Task: estimate the SevenNet-l3i5+D3(BJ) (machine-learned potential) result for AlSeI (C2/m).
Answer: unit cell volume (Z = 4) 383.7 Å³